According to PET-MAD-S 1.6 (machine-learned potential), Hg10SSe8Te in Cm has a unit cell volume of 1198 Å³, a number of formula units Z of 2 and a volume per atom of 29.94 Å³. At the optB88-vdW level, AuRbSe in Cmcm shows a unit cell volume of 392.1 Å³ and a number of formula units Z of 4.